Computed values

Within r2SCAN meta-GGA, cubic cadmium(II) selenide (CdSe) (#225) is found to have a net magnetic moment per formula unit of 0.00 μB.
Within r²SCAN+rVV10, orthorhombic Ba5Sb4 (#64) is found to have a net magnetic moment per formula unit of 0.00 μB.